First-principles data

At the r²SCAN with HSE06 band edges level, Si on P's site in BeP2 in C2/c (site 4e at 0 0.56 0.25, in the growth that favours it most) shows an E_f(q = 0, E_F = E_VBM) of 2.00 eV and an E_f(q = -1, E_F = E_VBM) of 2.25 eV. According to r²SCAN with HSE06 band edges, Sc on Cu's site in CuScHfSe4 in Imma (in the growth that favours it most) (remark: further charges may be stable) has an E_f(q = +2, E_F = E_VBM) of -0.04 eV, an E_f(q = +1, E_F = E_VBM) of 0.52 eV and an E_f(q = 0, E_F = E_VBM) of 1.10 eV. According to r²SCAN with HSE06 band edges, N_S in RbAg3S2 (rubidium silver sulfide) in C2/m (site 4i at 0.48 0 0.77, in the growth that favours it most) has an E_f(q = +1, E_F = E_VBM) of 4.45 eV, an E_f(q = 0, E_F = E_VBM) of 4.33 eV and an E_f(q = -1, E_F = E_VBM) of 5.30 eV. At the r²SCAN+rVV10 with HSE06 band edges level, N on O's site in SnB2O3F2 in P31m (in the growth that favours it most) (remark: further charges may be stable) shows an E_f(q = 0, E_F = E_VBM) of 2.33 eV and an E_f(q = -1, E_F = E_VBM) of 3.83 eV. At the r²SCAN with HSE06 band edges level, V_Zn in 8H-zinc sulfide (site 2b at 1/3 2/3 0.12, in the growth that favours it most) (remark: further charges may be stable) shows an E_f(q = +2, E_F = E_VBM) of 1.59 eV, an E_f(q = +1, E_F = E_VBM) of 2.48 eV, an E_f(q = 0, E_F = E_VBM) of 2.71 eV, an E_f(q = -1, E_F = E_VBM) of 3.17 eV and an E_f(q = -2, E_F = E_VBM) of 4.49 eV. According to r²SCAN+rVV10 with HSE06 band edges, Se_i in Ga2TeSe2 in I4_1md (in the growth that favours it most) (remark: further charges may be stable) has an E_f(q = +1, E_F = E_VBM) of 0.81 eV, an E_f(q = 0, E_F = E_VBM) of 1.04 eV, an E_f(q = -1, E_F = E_VBM) of 3.24 eV and an E_f(q = -2, E_F = E_VBM) of 5.27 eV. At the r²SCAN with HSE06 band edges level, Al_Be in Na2BeB2O5 in C2/c (in the growth that favours it most) shows an E_f(q = +1, E_F = E_VBM) of -3.62 eV, an E_f(q = 0, E_F = E_VBM) of 2.27 eV and an E_f(q = -1, E_F = E_VBM) of 8.46 eV. At the r²SCAN with HSE06 band edges level, Bi_Pd in Bi2PdZrO6 (bismuth palladium zirconium oxide) in C2 (in the growth that favours it most) (remark: further charges may be stable) shows an E_f(q = +1, E_F = E_VBM) of -0.33 eV.